crystal, symmetry, theory, result
ScTe₂, Cmcm, r2SCAN+rVV10, unit cell volume (12 atoms) 356.6 Å³; volume per atom 29.72 Å³
PdNiGeSi, Pm, PBEsol, cell volume (Z = 2) 110.8 Å³
NbVFe, Imma, MACE-MPA-0 (machine-learned potential), unit cell volume 171.0 Å³; number of formula units Z 4
SiGe, Pmma, MS2, volume of the conventional unit cell 85.44 Å³; number of atoms in the cell 4
KNb(BO3)2, R-3c, r2SCAN+rVV10, "cell volume (hexagonal axes, 60 atoms) 735.6 Å³"
ZnCo2In, P4/mmm, LDA, unit-cell volume (4 atoms) 50.26 Å³
BeMnGeTe₄, I4̄, r2SCAN+rVV10, unit cell volume 408.0 Å³; number of atoms in the cell 14
Fe₂Co₃NiGe₂, Pn3̄m, r2SCAN, unit cell volume 186.6 Å³; number of atoms in the cell 16; volume per atom 11.66 Å³
Ti₃Ge₂N₂, P6₃/mmc, r2SCAN, unit cell volume (14 atoms) 176.3 Å³
C18H20MnN4O6S2, P-1, r2SCAN+rVV10, unit cell volume (Z = 1) 505.4 Å³
LaY₂AlO₆, Cmc2₁, SevenNet-0 (machine-learned potential), unit cell volume 566.1 Å³; number of formula units Z 4
MnCo₆Al₅, Cmmm, r2SCAN, unit cell volume 274.3 Å³; number of atoms in the cell 24